Computed values

[GGA-PBEsol] Ag1 Bi1 Ni3 Pb2 [Cm]: density of states within about 0.2 eV of the Fermi level = 0.594 states/eV per atom
[GGA-PBEsol] Co8 Ti1 [I4/mmm], -2.4% uniaxial strain parallel to [001]: density of states within about 0.2 eV of the Fermi level = 1.140 states/eV per atom, spin polarisation near the Fermi level = -60.28 %, largest spin moment on one atom = 1.379 μB, energy relative to the unstrained cell = 3.339 meV/atom, uniaxial stress, positive in tension = -3.921 GPa
[WC] Hf1 Pd2 Sr1 [P4/mmm]: density of states within about 0.2 eV of the Fermi level = 0.594 states/eV per atom, mean Fermi velocity = 4.635 10⁵ m/s
[optB88-vdW] Mg1 Sc4 Zr1 [P4/mmm]: density of states within about 0.2 eV of the Fermi level = 1.512 states/eV per atom
[r2SCAN+SOC] In4 Sn1 Te5 [I4/mmm]: density of states within about 0.2 eV of the Fermi level = 0.482 states/eV per atom
[vdW-DF-cx] Al3 Ir2 Mn1 [P4/mmm], under biaxial strain of -2.4% in the (110) plane: density of states within about 0.2 eV of the Fermi level = 0.433 states/eV per atom, spin polarisation near the Fermi level = -70.18 %, largest spin moment on one atom = 1.502 μB
[r²SCAN] Ta2SiC [P63/mmc], on the lattice of Ta2GaC: density of states within about 0.2 eV of the Fermi level = 0.492 states/eV per atom
[r2SCAN-L] TiNb2Si2C5 [R3m]: density of states within about 0.2 eV of the Fermi level = 0.405 states/eV per atom
[HSE] Co1 Cu4 Pt3 [C2/m]: density of states within about 0.2 eV of the Fermi level = 0.289 states/eV per atom, spin polarisation near the Fermi level = -11.18 %, largest spin moment on one atom = 2.373 μB